Calculated properties

monoclinic potassium aluminum telluride K3AlTe3 (P2_1/c) by r2SCAN+rVV10 => volume of the conventional unit cell 1034 Å³, number of atoms in the cell 28
H20Si17O7F14 (P1) by r2SCAN+rVV10 => volume of the conventional unit cell (Z = 1) 865.4 Å³
trigonal scandium hafnium carbide ScHf2C3 (P-3m1) by r²SCAN => cell volume V 75.54 Å³, number of formula units Z 1, volume per atom 12.59 Å³
tetragonal actinium nickel manganese oxide Ac2NiMnO6 (I4/m) by r2SCAN+U => cell volume V 243.0 Å³, number of formula units Z 2
hexagonal manganese copper gallium carbide Mn4CuGaC2 (P-6m2) by PBEsol => conventional cell volume (8 atoms) 84.27 Å³
Sm2Cr2Pt7Al16 (Immm) by PBE => cell volume 922.9 Å³, number of formula units Z 2
monoclinic Rb2TeS4 (C2/m) by r2SCAN+rVV10 => unit cell volume (Z = 2) 403.2 Å³
MgZn2N2 (P-3m1) by r2SCANh => volume of the conventional unit cell (Z = 1) 54.00 Å³
ZrIn3 (I4/mmm) by r2SCAN+D3(BJ)-ATM => volume of the unit cell 176.7 Å³, number of atoms in the cell 8, volume per atom 22.09 Å³
tetragonal strontium chromium oxide Sr3Cr2O7 (I4/mmm) by r2SCAN+U => conventional cell volume 588.0 Å³, number of atoms in the cell 48
orthorhombic Ti4GeSi7 (I2_12_12_1) by r²SCAN => unit cell volume (48 atoms) 681.1 Å³, volume per atom 14.19 Å³
Mg3V6C2N6 (P-31m) by r²SCAN => unit cell volume 162.2 Å³, number of formula units Z 1
BaSrTi2O6 (I4mm) by PBE => volume of the conventional unit cell 257.5 Å³, number of atoms in the cell 20, volume per atom 12.88 Å³
trigonal indium aluminum phosphide In2AlP3 (P-3m1) by CHGNet 0.3.0 (machine-learned potential) => conventional cell volume 119.3 Å³, number of formula units Z 1
rhombohedral BFO by vdW-DF-C09 => volume of the unit cell (hexagonal axes, Z = 6) 363.2 Å³
InTaN2 (I-42d) by r2SCAN+rVV10 => conventional cell volume 292.8 Å³, number of atoms in the cell 16
Na2LiFeF6 (P21/c) by r2SCAN+U => cell volume 222.2 Å³, number of atoms in the cell 20, volume per atom 11.11 Å³
TaGe (P63/mmc) by PBEsol => conventional cell volume 85.90 Å³, number of formula units Z 2, volume per atom 21.48 Å³
RuIr (P4/mmm) by PBEsol => volume of the unit cell 27.31 Å³, number of atoms in the cell 2, volume per atom 13.66 Å³
trigonal triniobium octachloride (P3m1) by r2SCAN+rVV10 => cell volume V (11 atoms) 244.3 Å³, volume per atom 22.21 Å³
WMoGeSi (Pmm2) by PBEsol => volume of the conventional unit cell 60.39 Å³, number of atoms in the cell 4
trigonal potassium indium bromide KInBr2 (P-3m1) by PBE => unit cell volume (4 atoms) 151.1 Å³
orthorhombic La4O4SeS2 (Amm2) by r2SCAN+rVV10 => conventional cell volume (22 atoms) 446.2 Å³
triclinic C12H15Cl3 (P-1) by r2SCAN+rVV10 => unit cell volume (60 atoms) 577.8 Å³